Computed values

| Compound | Space group | Case | Theory | Result |
|---|---|---|---|---|
| LiCuF2 | R-3m | - | Boltzmann equation in r²SCAN | mean width of the phonons, as a share of their frequency, at 300 K by the Boltzmann equation in r2SCAN 9.73 % |
| VO | Pmmn | temperature: 300, grain: 20 | Boltzmann equation in r²SCAN | mean width of the phonons, as a share of their frequency, at 300 K by the Boltzmann equation in r2SCAN 0.68 %; share of the lattice thermal conductivity that is tunnelling between modes at 300 K by the Boltzmann equation in r2SCAN 0.32 % |